Task: estimate the r2SCAN with HSE06 band edges result for V_Ca in CaMg2N2 in P-3m1 (remark: further charges may be stable).
Answer: zero-phonon transition energy for electron capture by the q = -1 defect 2.55 eV, relaxation energy for electron capture in charge state -1 0.52 eV, mean phonon energy Eph for capture of an electron by the -1 charge state 55 meV, lower bound on the HR factor for electron capture at charge -1 9.5, classical barrier for electron capture by multiphonon emission at a center of charge -1 1.95 eV and emission maximum assuming radiative electron capture by a center of charge -1 2.02 eV